DFT results

Task: estimate the BEEF-vdW result for LiNbO3-type ZnSnO3 (R3c).
Answer: me* 0.17 m_0

Q: What does r2SCAN+rVV10 give for CsCrP2O2Se4S (C2)?
A: The me* is 0.82 m_0.

Task: estimate the r2SCAN+D3(BJ)-ATM result for Ca2CdZnSe2S2 (C2).
Answer: me* 0.24 m_0

Task: estimate the HSE result for Cs3Ag2AuCl6 (cesium silver gold chloride) (C2/m).
Answer: me* 0.64 m_0